- amorphous 90.5La2O3–9.5ZrO2 (mol%): r2SCAN+rVV10 (remark: a learned potential made the glass) amorphous limit of thermal conductivity (Cahill–Pohl) at 300 K 0.67 W/(m K), Cahill–Pohl κ_min in the high-temperature limit 0.71 W/(m K), longitudinal wave velocity 4.28 km s⁻¹, transverse sound velocity vt 2.15 km s⁻¹
- amorphous 37.4Bi2O3–47.3TiO2–15.3Nb2O5 (mol%): r2SCAN+rVV10 (remark: a learned potential made the glass) amorphous limit of thermal conductivity (Cahill–Pohl) at 300 K 0.70 W/(m K), Cahill–Pohl κ_min in the high-temperature limit 0.74 W/(m K), longitudinal wave velocity 3.79 km s⁻¹, transverse sound velocity vt 2.03 km s⁻¹
- amorphous 20.4Ta2O5–40.8TiO2–11.2Bi2O3–27.6TeO2 (mol%): r2SCAN+rVV10 (remark: a learned potential made the glass) amorphous limit of thermal conductivity (Cahill–Pohl) at 300 K 0.74 W/(m K), Cahill–Pohl κ_min in the high-temperature limit 0.79 W/(m K), longitudinal wave velocity 3.87 km s⁻¹, transverse sound velocity vt 2.17 km s⁻¹
- a-Si0.62Al0.38O1.551N0.172: r2SCAN+rVV10 (remark: a learned potential made the glass) amorphous limit of thermal conductivity (Cahill–Pohl) at 300 K 1.3 W/(m K), Cahill–Pohl κ_min in the high-temperature limit 1.6 W/(m K), longitudinal wave velocity 7.02 km s⁻¹, transverse sound velocity vt 4.06 km s⁻¹
- a-Ge50Sb5Se27Te18: r2SCAN+rVV10 (remark: a learned potential made the glass; its conductivities tend to be high) amorphous limit of thermal conductivity (Cahill–Pohl) at 300 K 0.34 W/(m K), Cahill–Pohl κ_min in the high-temperature limit 0.35 W/(m K), longitudinal wave velocity 2.78 km s⁻¹, transverse sound velocity vt 1.53 km s⁻¹
- a-Ge7Te54S39: r2SCAN+rVV10 (remark: a learned potential made the glass; its conductivities tend to be high) amorphous limit of thermal conductivity (Cahill–Pohl) at 300 K 0.26 W/(m K), Cahill–Pohl κ_min in the high-temperature limit 0.26 W/(m K), longitudinal wave velocity 2.27 km s⁻¹, transverse sound velocity vt 1.22 km s⁻¹
- amorphous 47Al2O3–27Y2O3–26.1SiO2 (mol%): r2SCAN+rVV10 (remark: a learned potential made the glass) amorphous limit of thermal conductivity (Cahill–Pohl) at 300 K 1.2 W/(m K), Cahill–Pohl κ_min in the high-temperature limit 1.4 W/(m K), longitudinal wave velocity 6.55 km s⁻¹, transverse sound velocity vt 3.57 km s⁻¹
- amorphous 83TiO2–17Al2O3 (mol%): r2SCAN+rVV10 (remark: a learned potential made the glass) amorphous limit of thermal conductivity (Cahill–Pohl) at 300 K 1.3 W/(m K), Cahill–Pohl κ_min in the high-temperature limit 1.5 W/(m K), longitudinal wave velocity 6.76 km s⁻¹, transverse sound velocity vt 3.59 km s⁻¹
- amorphous Ge30Ga25Sn25W20 oxide: r2SCAN+rVV10 (remark: a learned potential made the glass) amorphous limit of thermal conductivity (Cahill–Pohl) at 300 K 0.75 W/(m K), Cahill–Pohl κ_min in the high-temperature limit 0.81 W/(m K), longitudinal wave velocity 4.07 km s⁻¹, transverse sound velocity vt 2.27 km s⁻¹
- amorphous 27.1Al2O3–23.3Na2O–25.6SiO2–24.1ZrO2 (mol%): r2SCAN+rVV10 (remark: a learned potential made the glass) amorphous limit of thermal conductivity (Cahill–Pohl) at 300 K 1.0 W/(m K), Cahill–Pohl κ_min in the high-temperature limit 1.2 W/(m K), longitudinal wave velocity 5.76 km s⁻¹, transverse sound velocity vt 3.20 km s⁻¹
- amorphous Ge41As21Te22Se16: r2SCAN+rVV10 (remark: a learned potential made the glass; its conductivities tend to be high) amorphous limit of thermal conductivity (Cahill–Pohl) at 300 K 0.35 W/(m K), Cahill–Pohl κ_min in the high-temperature limit 0.35 W/(m K), longitudinal wave velocity 2.78 km s⁻¹, transverse sound velocity vt 1.53 km s⁻¹
- a-Si50N39H11 (ρ = 2.552 g/cm³): r2SCAN+rVV10 (remark: a learned potential made the glass) amorphous limit of thermal conductivity (Cahill–Pohl) at 300 K 1.4 W/(m K), Cahill–Pohl κ_min in the high-temperature limit 1.9 W/(m K), longitudinal wave velocity 8.70 km s⁻¹, transverse sound velocity vt 5.10 km s⁻¹